{"compound": "tetragonal Ba2CrZrO6", "space_group": "I4/mmm", "method": "r²SCAN+U", "Neel temperature [K]": 40, "mean field temperature [K]": 54, "Curie Weiss temperature [K]": -57, "magnon bandwidth [meV]": 16, "fastest magnon speed [km/s]": 8.4, "slowest magnon speed [km/s]": 5.9}
{"compound": "Cs2InAlTe4", "space_group": "C2/c", "system": "temperature: 300", "method": "Boltzmann equation in PET-MAD, on a structure that the potential relaxed and DFT didn't", "mean lattice thermal conductivity at 300 K by the Boltzmann equation in a learned potential [W/(m K)]": 0.28, "lattice thermal conductivity in its best direction at 300 K by the Boltzmann equation in a learned potential [W/(m K)]": 0.33, "lattice thermal conductivity in its worst direction at 300 K by the Boltzmann equation in a learned potential [W/(m K)]": 0.21, "ratio of the best direction's lattice thermal conductivity to the worst's at 300 K by the Boltzmann equation in a learned potential": 1.59, "mean lattice thermal conductivity with one isotope of each element at 300 K by the Boltzmann equation in a learned potential [W/(m K)]": 0.28, "mean width of the phonons, as a share of their frequency, at 300 K by the Boltzmann equation in a learned potential [%]": 4.59}
{"compound": "monoclinic Tl4SiS4", "space_group": "Cc", "method": "DFT-HSE06", "remark": "with a line 87% as strong at 388 cm⁻¹", "strongest Raman line between 150 and 450 cm⁻¹ in HSE06 [cm⁻¹]": 173}
{"compound": "fcc Pt(100) contact on tetragonal PbClF(001), lattice match 2", "method": "r²SCAN+rVV10 with HSE06 band edges", "remark": "this method failed a lab check: a barrier's change between two metals on one substrate", "electron barrier [eV]": 1.59, "hole barrier [eV]": 2.70}
{"compound": "rhombohedral V3MoO6", "space_group": "R3", "system": "(11-20)-oriented surface", "method": "r²SCAN+rVV10", "surface energy [J/m²]": 1.86}
{"compound": "tetragonal Hf3Ge(110)/cubic Cu3NbS4(110)", "method": "r²SCAN+rVV10", "shortest distance across [Å]": 2.44, "interface dipole [eV]": -1.33}
{"compound": "orthorhombic Al2Mo3O12", "system": "O vacancy (V_O), Wyckoff position 8d at (0.24, 0.18, 0.49)", "method": "DFT-HSE06", "transition level above valence band (+2/+1) [eV]": 2.54, "transition level below conduction band (+2/+1) [eV]": 2.75, "transition level above valence band (+1/0) [eV]": 4.36, "transition level below conduction band (+1/0) [eV]": 0.92}
{"compound": "monoclinic Cm(NO3)(OH)2", "space_group": "P2_1", "method": "r²SCAN+rVV10", "electrons per atom (filled shells, H 1s)": 0.3, "band centre from the valence band top (filled shells, H 1s) [eV]": -5.82, "electrons per atom (filled shells, O 2p)": 4.6, "band centre from the valence band top (filled shells, O 2p) [eV]": -3.46}
{"compound": "hexagonal TaHg3", "space_group": "P-6m2", "method": "DFT-PBEsol", "bulk modulus [GPa]": 112}
{"compound": "WV3S2Se6", "space_group": "P3m1", "method": "DFT (LDA)", "calculated band gap [eV]": 0.00}
{"compound": "FeRhCu2", "space_group": "P4/mmm", "method": "DFT-r2SCAN", "elastic constant C12 [GPa]": 183.9, "elastic constant C13 [GPa]": 152.6, "elastic constant C33 [GPa]": 232.6, "elastic constant C44 [GPa]": 100.0, "largest spin moment on one atom [μB]": 3.336, "Poisson's ratio (Hill average)": 0.346}
{"compound": "NbNi3", "space_group": "Pmmn", "system": "at 300 K", "method": "DFT-r2SCAN", "median free path (heat carriers) [nm]": 14, "median speed (heat carriers) [km/s]": 2.5, "median lifetime (heat carriers) [ps]": 7.3}
{"compound": "trigonal Cd5TeSe4", "space_group": "P3m1", "system": "(11-20)-oriented surface", "method": "r²SCAN+rVV10", "surface energy [J/m²]": 0.39}
{"compound": "chalcopyrite AgGaTe2", "method": "r²SCAN+rVV10", "distance to the next valence band [eV]": 0.11}
{"compound": "Pm-3m Ti3AlN(111) on Pmc21 ScAlN2(100) [wurtzite (11-20)]", "method": "r²SCAN+rVV10", "remark": "this method failed a lab check: work of separation", "work of separation [J/m²]": 3.18}
{"compound": "Sc4SbTe3", "space_group": "P63/mmc", "method": "r²SCAN+rVV10", "volume [Å³ per atom]": 25.3}